Simulation summary

When a defect pair of Al on the Ga site and Mg on the Ga site (AlGa–MgGa) in GaN is calculated with hybrid DFT (HSE06) (remark: shallow levels aren't counted), the highest stable charge is 0 e and the lowest stable charge is -1 e.